Formula  Space group  Functional  Result
GaSc2BBi4  P3m1, No. 156  PET-OMat-S (machine-learned potential)  unit cell volume (8 atoms) 255.3 Å³; volume per atom 31.91 Å³
GaAlN2  Pmc21  DFT (r2SCAN)  unit cell volume (8 atoms) 87.12 Å³
Ag4Cu2Sn2SOTe6  Cm, No. 8  DFT (PBEsol)  unit cell volume (Z = 2) 835.7 Å³
Ca2Sn3 intermetallic  Immm, No. 71  DFT (r2SCAN)  unit cell volume 295.5 Å³; number of formula units Z 2; volume per atom 29.55 Å³
cadmium zinc selenide CdZnSe2  P3m1, No. 156  MACE-MPA-0 (machine-learned potential)  unit cell volume 107.5 Å³; number of formula units Z 1
GeSi11C12  Pm  r²SCAN+rVV10  unit cell volume (24 atoms) 250.3 Å³
LiH3O2  C2/m, No. 12  rev-vdW-DF2  unit cell volume 180.9 Å³; number of atoms in the cell 24; volume per atom 7.537 Å³
CsHg2GaSe4  I222  DFT (LDA)  unit cell volume 474.4 Å³; number of formula units Z 2; volume per atom 29.65 Å³